Computed values

Compound	Symmetry	Method	Remark	Result
MgCd₃SeTe₃	R3m	r2SCAN	-	lowest optical phonon at the zone centre (negative if imaginary) 25.02 cm⁻¹
ordered Ag₂Te₀.₅Se₀.₅	C2/c	r2SCAN	-	sunlight absorbed by an opaque piece 63 %; daylight through a 10 nm film 37 %; width of hyperbolic range 0.00 eV; mean interband ε2 from 800 to 2500 nm 6.5
Pd₆ZrLa	P4/mmm	r2SCAN	-	formation energy -0.8 eV per atom
Fe4Rh2GaSi	P-4m2	r2SCAN	-	mean interband ε2 from 800 to 2500 nm 22
Zr3Pd4As4	I-42m	HSE06	without LO-TO splitting	highest zone-center phonon 241 cm⁻¹
Al₂AgCu	P4/mmm	r2SCAN	-	absorption of a small sphere in water (400 to 700 nm) 13 μm²/μm³; absorption of a small sphere in water (700 to 1350 nm) 2.1 μm²/μm³
YSc5Ru4	P4/mmm	r2SCAN	-	plasma frequency 4.32 eV; rms Fermi velocity 4.33 ×10⁵ m/s; resistivity times mean free path 12.4 ×10⁻¹⁶ Ω m²; lowest plasma frequency 4.15 eV; highest plasma frequency 4.40 eV; resistivity times mean free path along best axis 12.1 ×10⁻¹⁶ Ω m²
La4YAu5	P4/mmm	r2SCAN	metallic, and in good metals electrons carry most of the heat	bulk over shear modulus 3.55; longitudinal sound speed 3.16 km/s; transverse sound speed 1.43 km/s; mean sound speed 1.61 km/s; Debye temperature 162 K; minimum lattice thermal conductivity 0.38 W/(m K)
SnHfS₄	P2/m	r2SCAN+rVV10	-	rms displacement at 298 K (S, a) 0.101 Å; rms displacement at 298 K (S, b) 0.094 Å; rms displacement at 298 K (S, c) 0.111 Å
UAs₂	Pnma	r2SCAN	-	sizes of spin moments (with spin-orbit coupling, U) 1.87 μB; net spin moment (with spin-orbit coupling) 1.92 μB per formula unit
Be₂Pt₂Na	I4/mmm	r2SCAN	-	phonon-limited resistivity at 300 K 21 μΩ cm
GaZnAgTe₃	Cm	HSE06	-	calculated least direct gap 0.98 eV; calculated band gap with spin-orbit coupling 0.83 eV